DFT results

DFT-r2SCAN run on SrPtPuO6 [P-31c] finished: Pt 5d orbital occupancy per atom = 7.5, DOS-weighted average of E − E_VBM over occupied Pt 5d states = -4.21 eV, Pu 6d orbital occupancy per atom = 1.5, DOS-weighted average of E − E_VBM over occupied Pu 6d states = -4.45 eV, Pu 5f orbital occupancy per atom = 4.8, DOS-weighted average of E − E_VBM over occupied Pu 5f states = -1.97 eV